{"formula": "Hf₂CuGe₄ (001) surface", "sg": "Cmcm", "case": "Hf₂CuGe₄-terminated, with Hf₂CuGe₄ beneath", "xc": "r2SCAN meta-GGA", "surface energy per unit area [J/m^2]": 1.54}
{"formula": "Fe₂Pd₃Zn", "sg": "P4/mmm", "xc": "DFT-LDA", "magnetization M [μB/atom]": 1.09}
{"formula": "Rb₃Ca(AsO₄)₂", "sg": "C2/m", "xc": "r2SCAN meta-GGA", "electric field gradient V_zz at Ca [×10²¹ V/m²]": 0.50, "η_Q(Ca)": 0.30, "magnitude of e²qQ/h at the Ca site [MHz]": 0.493, "highest zero-field quadrupole resonance frequency of the Ca nuclei [MHz]": 0.105, "electric field gradient V_zz at As [×10²¹ V/m²]": 2.79, "η_Q(As)": 0.11}
{"formula": "MgRh4CoGa2", "sg": "P4/mmm", "case": "+1.2% shear strain between [001] and [110]", "xc": "PBEsol+DMFT", "maximum dynamically screened moment of a d shell in the paramagnetic state [μB]": 1.962, "maximum equal-time d-shell moment [μB]": 2.083}